| crystal | space group | case | functional | remark | result | lab value |
|---|---|---|---|---|---|---|
| La6RuIr2Rh | R3 | neutral Rh interstitial, 30-atom cell, from the pure elements | vdW-DF2 | doubtful: it includes the strain energy of another functional's geometry | ΔE_f -0.9 eV | - |
| Cs3SiTe3 | C2/m | - | r²SCAN+rVV10 | - | electric field gradient (EFG) V_zz at silicon nuclei -2.01 ×10²¹ V/m²; (V_xx − V_yy)/V_zz at the Si site 0.02 | - |
| CeS2 | Fm-3m | - | r²SCAN | - | ΔH_f -2.0 eV atom⁻¹ | CeS2 (phase not stated): formation enthalpy -153.9 kcal/mol, or -2.225 eV/atom (298 K) |
| Ni2VSn (1 0 -1) surface | C2/m | terminated by a half layer of Ni, with VSn beneath | r²SCAN | - | surface energy σ 1.8 J/m² | - |